Simulation summary

With GGA-PBEsol, we obtain for HfO2 [I4/m] a volume of the conventional unit cell (Z = 8) of 336.8 Å³. Calculations on NbSe [No. 194] with r²SCAN yield a volume of the conventional unit cell (Z = 2) of 71.33 Å³. With r2SCAN+rVV10, we obtain for Ce5Sb3 [No. 193] a volume of the conventional unit cell (Z = 2) of 495.5 Å³ and a volume per atom of 30.97 Å³. With r2SCAN+rVV10, we obtain for VBi7Sb24S48 [No. 8] a volume of the conventional unit cell (160 atoms) of 3968 Å³. Calculations on ferroelectric TaLiO3 [No. 161] with GGA-PBE yield a volume of the conventional unit cell (hexagonal axes) of 325.0 Å³, a number of formula units Z of 6 and a volume per atom of 10.83 Å³. Calculations on ilmenite SnCdO3 [No. 148] with MACE-MPA-0 (machine-learned potential) yield a volume of the conventional unit cell (hexagonal axes) of 405.8 Å³ and a number of formula units Z of 6. Calculations on RuCo2Ni2Si10 [R3m] with DFT-LDA yield a volume of the conventional unit cell (hexagonal axes) of 580.5 Å³ and a number of formula units Z of 3. Calculations on YSbTe4 [No. 129] with optB86b-vdW yield a volume of the conventional unit cell (12 atoms) of 355.6 Å³. With DFT-LDA, we obtain for In2CS [No. 160] a volume of the conventional unit cell (hexagonal axes, 12 atoms) of 239.8 Å³ and a volume per atom of 19.99 Å³. With PET-OMAD-S (machine-learned potential), we obtain for RuMgP2 [No. 160] a volume of the conventional unit cell (hexagonal axes) of 241.4 Å³, a number of formula units Z of 3 and a volume per atom of 20.11 Å³. Calculations on LuCsTe2 [No. 194] with PET-OMat-S (machine-learned potential) yield a volume of the conventional unit cell (Z = 2) of 310.6 Å³. With GGA-PBE, we obtain for vacancy-ordered double perovskite Cs2TeBr6 [Fm-3m] a volume of the conventional unit cell of 1452 Å³ and a number of atoms in the cell of 36.